tetragonal WPt₁₄Pd in P4/mmm, no. 123, W_Pt× (site 2 of 5), 32-site supercell, all Δμ = 0 relative to the elemental phases by r2SCAN meta-GGA → formation energy -0.14 eV
tetragonal FeTi₂BiO₆ in I4mm, no. 107 by r2SCAN meta-GGA → volume 14.2 Å³ per atom
Mn2PdGe in P4/mmm by r2SCAN meta-GGA → lowest optical phonon at the zone centre (negative if imaginary) 104.2 cm⁻¹
C2/c Ta₂O₅(110)/I-42d AgGaSe₂(101) by r2SCAN+rVV10 → work of separation 0.73 J/m², shortest distance across 1.87 Å, interface dipole -1.09 eV
hexagonal ZrNi₂Al in P6₃/mmc, no. 194 by DFT-LDA → formation energy -0.67 eV per atom
rhombohedral Mn₂Hg₂STe₃ in R3m, no. 160 by SevenNet-l3i5 (machine-learned potential) (remark: not the ground state) → lowest optical phonon at the zone centre (negative if imaginary) 19.83 cm⁻¹
Mg6Rh2Ir in P-3m1 by r2SCAN meta-GGA → plasma frequency 4.85 eV, rms Fermi velocity 6.82 ×10⁵ m/s, resistivity times mean free path 15.1 ×10⁻¹⁶ Ω m², lowest plasma frequency 3.98 eV, highest plasma frequency 5.23 eV, resistivity times mean free path along best axis 13.4 ×10⁻¹⁶ Ω m²
petříčekite (copper diselenide) by r2SCAN meta-GGA → absorption of a small sphere in water (400 to 700 nm) 19 μm²/μm³, absorption of a small sphere in water (700 to 1350 nm) 16 μm²/μm³
orthorhombic ZrNiRhIr in Pmmm, no. 47 by r2SCAN meta-GGA → elastic constant (C11) 325 GPa, elastic constant (C12) 165 GPa, elastic constant (C13) 192 GPa, elastic constant (C22) 332 GPa, elastic constant (C23) 151 GPa, elastic constant (C33) 342 GPa
La2MgPt2Zn3 in Cm by r2SCAN meta-GGA → states at the Fermi level per eV per atom of its element (La 5d) 0.75, states at the Fermi level per eV per atom of its element (La 4f) 0.10, states at the Fermi level per eV per atom of its element (Pt 5d) 0.13, states at the Fermi level per eV per atom of its element (Zn 3d) 0.007
monoclinic Bi₂MgCoO₆ in P2₁/c, no. 14 by r2SCAN+U → plasma frequency 1.33 eV, rms Fermi velocity 1.53 ×10⁵ m/s, resistivity times mean free path 45.2 ×10⁻¹⁶ Ω m², lowest plasma frequency 1.09 eV, highest plasma frequency 1.65 eV, resistivity times mean free path along best axis 31.3 ×10⁻¹⁶ Ω m²
tetragonal VFeGa in I4mm, no. 107 by r2SCAN meta-GGA → bulk modulus 128 GPa
monoclinic MgIn₄Ga in C2/m, no. 12 by r2SCAN meta-GGA → resistivity times mean free path along worst axis 9.81 ×10⁻¹⁶ Ω m²
Ag7Al3 in C2/m by EAM (force field) → shear modulus (Hill average) 30.84 GPa, Young's modulus (Hill average) 83.85 GPa, Poisson's ratio (Hill average) 0.359, longitudinal speed of sound in a polycrystal 4.126 km/s, transverse speed of sound in a polycrystal 1.933 km/s, elastic Debye temperature 252.8 K
non-crystalline Zn₀.₄₃In₀.₃₃Ga₀.₂₄O₁.₂₉ by r2SCAN+rVV10 (remark: a learned potential made the glass; this method failed its lab check; its conductivities tend to be low) → Allen-Feldman thermal conductivity at 300 K 0.780 W/(m K), thermal diffusivity at 300 K 0.299 mm²/s
tetragonal V₄Mo₃Mn in P4/mmm, no. 123 by r2SCAN meta-GGA → magnetic moment 0.00 μB per atom